DFT results

1. BaAgAl (P4/nmm): WC cell volume V (6 atoms) 170.4 Å³
2. GeP3 (R-3m): r2SCAN+rVV10 cell volume V (hexagonal axes) 427.7 Å³, number of formula units Z 6
3. Al3FeMn2 (P-3m1): DFT (PBEsol) cell volume V 72.84 Å³, number of atoms in the cell 6
4. Al17P6 (P-4m2): r2SCAN meta-GGA cell volume V 435.6 Å³, number of formula units Z 1
5. K3Ni4O8Rb (Cmm2): r2SCAN meta-GGA cell volume V (32 atoms) 454.7 Å³
6. Ag2Se4SiSr (I-42m): revTPSS cell volume V (Z = 2) 395.4 Å³
7. B19 AuTi: rMS-RPBEl (remark: doubtful) cell volume V (4 atoms) 67.14 Å³
8. BLiO2 (P21): r2SCAN meta-GGA cell volume V 74.96 Å³, number of formula units Z 2
9. CoMo4P (I422): HISS cell volume V 161.1 Å³, number of formula units Z 2
10. Bi2OSe2 (Cmc21): DFT-LDA cell volume V (Z = 4) 465.0 Å³, volume per atom 23.25 Å³
11. GaN2Sc (Pmn21): PET-OMat-S (machine-learned potential) cell volume V 104.6 Å³, number of formula units Z 2
12. BrCsF6 (R-3m): HSE06 hybrid DFT (remark: doubtful: two programs disagree under PBEsol) cell volume V (hexagonal axes) 477.9 Å³, number of atoms in the cell 24, volume per atom 19.91 Å³
13. K4ZnP2 (R-3m): DFT (PBE) cell volume V (hexagonal axes, 21 atoms) 727.9 Å³
14. Hg2Zr (I4/mmm): r2SCAN+rVV10 cell volume V 125.8 Å³, number of formula units Z 2
15. CuSe3SrY (Cmcm): r2SCAN+rVV10 cell volume V (Z = 4) 577.5 Å³
16. In2PSb (R3m): DFT (PBEsol) cell volume V (hexagonal axes) 358.0 Å³, number of formula units Z 3
17. KO2Y (R-3m): DFT (PBEsol) cell volume V (hexagonal axes, Z = 3) 188.9 Å³
18. CaSr2Zn2 (P4/mbm): r2SCAN meta-GGA cell volume V 333.0 Å³, number of formula units Z 2
19. Cs2H4Mg (I4/mmm): DFT (PBEsol) cell volume V 261.9 Å³, number of formula units Z 2
20. Ag2GeO3 (Imm2): DFT (PBEsol) cell volume V (Z = 2) 168.7 Å³
21. Ge3Si10Sn (R3m): PET-MAD-S 1.6 (machine-learned potential) cell volume V (hexagonal axes) 907.0 Å³, number of formula units Z 3
22. In2NSb (P-4m2): DFT (PBEsol) cell volume V 94.57 Å³, number of atoms in the cell 4, volume per atom 23.64 Å³
23. Al10CrW (P312): DFT-LDA cell volume V 173.2 Å³, number of formula units Z 1
24. Mg2Hg4SeS5 (Cm): PET-OMat-S (machine-learned potential) cell volume V (24 atoms) 628.4 Å³
25. Al2LaZn2 (I4/mmm): DFT (PBE) cell volume V 200.6 Å³, number of formula units Z 2
26. ordered AlP0.25As0.75 (P3m1): PET-OMat-S (machine-learned potential) cell volume V 182.7 Å³, number of atoms in the cell 8, volume per atom 22.84 Å³
27. BMnW (C2/m): r2SCAN meta-GGA cell volume V 133.4 Å³, number of formula units Z 4, volume per atom 11.12 Å³
28. Al5Ba4GaO16W (I-4m2): r2SCAN meta-GGA cell volume V 918.5 Å³, number of atoms in the cell 54
29. Cl2CsO6Rb (R3m): MACE-MPA-0 (machine-learned potential) cell volume V (hexagonal axes) 631.0 Å³, number of formula units Z 3
30. Rh3Sc (Pm-3m): vdW-DF3-opt2 cell volume V (4 atoms) 59.07 Å³
31. MoO5V (P4/n): r2SCANh cell volume V 187.9 Å³, number of atoms in the cell 14
32. Fe2MgSe4 (I-4): r2SCAN+rVV10 cell volume V 343.8 Å³, number of atoms in the cell 14, volume per atom 24.56 Å³